{"formula": "Pd₉Hf₂Sc", "sg": "P4/mmm, no. 123", "xc": "r2SCAN", "cell volume V (12 atoms) [Å³]": 188.8, "volume per atom [Å³]": 15.73}
{"formula": "KCl₂", "sg": "P1̄, no. 2", "xc": "PBEsol", "cell volume V [Å³]": 187.7, "number of atoms in the cell": 6}
{"formula": "Ge₃Sn", "sg": "P3̄m1, no. 164", "xc": "PBE", "cell volume V [Å³]": 215.0, "number of atoms in the cell": 8}
{"formula": "GaPd₂Mg", "sg": "P4/mmm, no. 123", "xc": "r2SCAN", "cell volume V (Z = 1) [Å³]": 60.44}
{"formula": "Zn₂Mn₂RbAs₃", "sg": "P4mm, no. 99", "xc": "HSE06", "cell volume V [Å³]": 188.4, "number of atoms in the cell": 8, "volume per atom [Å³]": 23.55}
{"formula": "CaSrSi₃", "sg": "Cmcm, no. 63", "xc": "LDA", "cell volume V (20 atoms) [Å³]": 434.2, "volume per atom [Å³]": 21.71}
{"formula": "CdZn4S4Te", "sg": "R3m", "xc": "Stillinger-Weber (force field)", "cell volume V (hexagonal axes) [Å³]": 678.9, "number of formula units Z": 3}
{"formula": "TiHfSnCaO₆", "sg": "F4̄3m, no. 216", "xc": "MACE-MPA-0 (machine-learned potential)", "cell volume V (Z = 4) [Å³]": 520.5}
{"formula": "Ga₂SrBr₅Cl", "sg": "P2₁2₁2₁, no. 19", "xc": "r2SCAN+rVV10", "cell volume V [Å³]": 1058, "number of formula units Z": 4}
{"formula": "Mn₅SbTe₈", "sg": "P3m1, no. 156", "xc": "r2SCAN+rVV10", "cell volume V (Z = 2) [Å³]": 748.2}
{"formula": "Rb3VTe4", "sg": "I-43m", "xc": "r2SCAN", "cell volume V [Å³]": 677.0, "number of atoms in the cell": 16}
{"formula": "LaNi2Ge2", "sg": "I4/mmm", "xc": "PET-OMat-S (machine-learned potential)", "cell volume V (10 atoms) [Å³]": 175.2}
{"formula": "La3Mg", "sg": "P4/mmm", "xc": "r2SCAN", "cell volume V (4 atoms) [Å³]": 137.3}
{"formula": "NbPbSe₂", "sg": "P6̄m2, no. 187", "xc": "r2SCAN", "cell volume V (4 atoms) [Å³]": 98.56}
{"formula": "Lu6UO12", "sg": "R-3", "xc": "MACE-MPA-0 (machine-learned potential)", "cell volume V (hexagonal axes) [Å³]": 761.6, "number of atoms in the cell": 57, "volume per atom [Å³]": 13.36}
{"formula": "ZnNb₂Hf₂", "sg": "I4/mmm, no. 139", "xc": "PET-OMAD-S (machine-learned potential)", "cell volume V [Å³]": 183.3, "number of formula units Z": 2}
{"formula": "Pt₄Cs", "sg": "P6₃/mmc, no. 194", "xc": "r2SCAN", "cell volume V (Z = 4) [Å³]": 614.2}
{"formula": "TiSn3S6Se2", "sg": "Cm", "xc": "MACE-MPA-0 (machine-learned potential)", "cell volume V [Å³]": 573.0, "number of formula units Z": 2}
{"formula": "NbTa₄C₅", "sg": "I4/m, no. 87", "xc": "HISS", "cell volume V [Å³]": 218.3, "number of formula units Z": 2}
{"formula": "Al₂ZnO₄ spinel", "sg": "Fd3̄m, no. 227", "xc": "revPBE", "cell volume V (Z = 8) [Å³]": 555.8}
{"formula": "AlGaHf", "sg": "P4/nmm, no. 129", "xc": "LDA", "cell volume V [Å³]": 99.80, "number of atoms in the cell": 6, "volume per atom [Å³]": 16.63}
{"formula": "2H-WS₂", "sg": "P6₃/mmc, no. 194", "xc": "LDA", "cell volume V [Å³]": 102.5, "number of formula units Z": 2}
{"formula": "HfNbP2", "sg": "P-6m2", "xc": "PET-MAD-S 1.6 (machine-learned potential)", "cell volume V [Å³]": 137.0, "number of formula units Z": 2}
{"formula": "Bi₃S₃O₂", "sg": "I4/mmm, no. 139", "xc": "PET-OMAD-S+D3(BJ) (machine-learned potential)", "cell volume V (32 atoms) [Å³]": 627.0}
{"formula": "Au₃Ag₉Pd₂Mg₂", "sg": "Amm2, no. 38", "xc": "PBEsol", "cell volume V (Z = 2) [Å³]": 526.3}
{"formula": "Sn₂Ge₃C", "sg": "Cm, no. 8", "xc": "r2SCAN", "cell volume V [Å³]": 264.6, "number of formula units Z": 2}
{"formula": "Dy5Pd2Cd", "sg": "I4/mcm", "xc": "r2SCAN", "cell volume V [Å³]": 816.3, "number of formula units Z": 4}
{"formula": "Cd₂Si₂P₃As", "sg": "C2, no. 5", "xc": "LDA", "cell volume V [Å³]": 338.8, "number of formula units Z": 2}
{"formula": "luzonite AlGa₃As₄", "sg": "P4̄3m, no. 215", "xc": "PBEsol", "cell volume V [Å³]": 181.8, "number of formula units Z": 1}
{"formula": "Bi₂Cs₃Br₉ perovskite", "xc": "AM05", "cell volume V [Å³]": 576.9, "number of formula units Z": 1}
{"formula": "MgB₁₂H₉", "sg": "C2/m, no. 12", "xc": "r2SCAN", "cell volume V (88 atoms) [Å³]": 801.7}
{"formula": "rocksalt SrSe", "sg": "Fm3̄m, no. 225", "xc": "PBEsol", "cell volume V [Å³]": 238.8, "number of atoms in the cell": 8}